Calculated properties

Task: estimate the r2SCAN+rVV10 result for tetragonal Y$_4$ZrSb$_5$ (#87).
Answer: unscreened intraband plasma energy 3.05 eV, minimum unscreened plasma energy over polarizations 3.00 eV, lowest bulk plasmon energy 15.36 eV, fraction of incident sunlight absorbed by an opaque specimen 59 %, daylight transmittance of a 10 nm film 31 % and width of the photon-energy range with hyperbolic dispersion 0.00 eV

Q: What does r2SCAN meta-GGA give for NbCo2Cu (P4/mmm)?
A: The unscreened intraband plasma energy is 1.85 eV, the minimum unscreened plasma energy over polarizations is 1.74 eV, the lowest bulk plasmon energy is 9.52 eV, the fraction of incident sunlight absorbed by an opaque specimen is 36 %, the daylight transmittance of a 10 nm film is 8 % and the width of the photon-energy range with hyperbolic dispersion is 0.00 eV.

Q: What does r2SCAN meta-GGA give for orthorhombic PtCu$_5$Zn$_6$ (#65)?
A: The unscreened intraband plasma energy is 7.80 eV, the minimum unscreened plasma energy over polarizations is 7.38 eV, the lowest bulk plasmon energy is 13.03 eV, the −ε$_1$/ε$_2$ at 633 nm is 4.2, the fraction of incident sunlight absorbed by an opaque specimen is 19 % and the daylight transmittance of a 10 nm film is 55 %.

Task: estimate the r2SCAN meta-GGA result for Ca2MgPd4Sn3 (P-4m2).
Answer: unscreened intraband plasma energy 4.94 eV, minimum unscreened plasma energy over polarizations 4.24 eV, lowest bulk plasmon energy 11.61 eV, −ε$_1$/ε$_2$ at 633 nm 1.2, fraction of incident sunlight absorbed by an opaque specimen 32 % and daylight transmittance of a 10 nm film 49 %

Q: What does r2SCAN meta-GGA give for tetragonal La$_2$FeZnC (#123)?
A: The unscreened intraband plasma energy is 2.62 eV, the minimum unscreened plasma energy over polarizations is 1.97 eV, the lowest bulk plasmon energy is 12.96 eV, the −ε$_1$/ε$_2$ at 633 nm is 0.10, the fraction of incident sunlight absorbed by an opaque specimen is 43 % and the daylight transmittance of a 10 nm film is 27 %.

Task: estimate the r2SCAN meta-GGA result for cubic K$_3$Zn$_4$F$_{12}$ (#229).
Answer: unscreened intraband plasma energy 1.94 eV, lowest bulk plasmon energy 1.41 eV, width Δ(ħω) of the transparency band above the plasmon 7.01 eV, fraction of incident sunlight absorbed by an opaque specimen 76 %, daylight transmittance of a 10 nm film 97 % and mean interband ε″ (800–2500 nm) 0.26

Task: estimate the r2SCAN meta-GGA result for orthorhombic ZrPd$_3$Au$_4$ (#71).
Answer: unscreened intraband plasma energy 4.51 eV, minimum unscreened plasma energy over polarizations 3.17 eV, fraction of incident sunlight absorbed by an opaque specimen 41 %, daylight transmittance of a 10 nm film 13 %, width of the photon-energy range with hyperbolic dispersion 0.00 eV and mean interband ε″ (800–2500 nm) 28

Task: estimate the r2SCAN meta-GGA result for tetragonal Ba$_2$AgAl$_3$Sn$_4$ (#115).
Answer: unscreened intraband plasma energy 4.35 eV, minimum unscreened plasma energy over polarizations 1.39 eV, lowest bulk plasmon energy 11.58 eV, fraction of incident sunlight absorbed by an opaque specimen 41 %, daylight transmittance of a 10 nm film 19 % and width of the photon-energy range with hyperbolic dispersion 0.37 eV

Task: estimate the r2SCAN meta-GGA result for tetragonal Cr$_6$MnFe (#123).
Answer: unscreened intraband plasma energy 2.49 eV, minimum unscreened plasma energy over polarizations 2.38 eV, lowest bulk plasmon energy 15.93 eV, fraction of incident sunlight absorbed by an opaque specimen 47 %, daylight transmittance of a 10 nm film 17 % and width of the photon-energy range with hyperbolic dispersion 0.00 eV

Q: What does r2SCAN+rVV10 give for monoclinic SrHf$_4$S$_8$ (#12)?
A: The unscreened intraband plasma energy is 2.98 eV, the minimum unscreened plasma energy over polarizations is 0.17 eV, the lowest bulk plasmon energy is 1.48 eV, the width Δ(ħω) of the transparency band above the plasmon is 1.13 eV, the fraction of incident sunlight absorbed by an opaque specimen is 67 % and the daylight transmittance of a 10 nm film is 90 %.

Task: estimate the r2SCAN meta-GGA result for ScAu4Zn2Al (R-3m).
Answer: unscreened intraband plasma energy 6.55 eV, minimum unscreened plasma energy over polarizations 6.41 eV, lowest bulk plasmon energy 11.83 eV, −ε$_1$/ε$_2$ at 633 nm 0.74, fraction of incident sunlight absorbed by an opaque specimen 26 % and daylight transmittance of a 10 nm film 26 %

Task: estimate the r2SCAN meta-GGA result for orthorhombic ZrTi$_2$Ru (#71).
Answer: unscreened intraband plasma energy 3.88 eV, minimum unscreened plasma energy over polarizations 3.62 eV, lowest bulk plasmon energy 9.67 eV, fraction of incident sunlight absorbed by an opaque specimen 41 %, daylight transmittance of a 10 nm film 16 % and width of the photon-energy range with hyperbolic dispersion 0.00 eV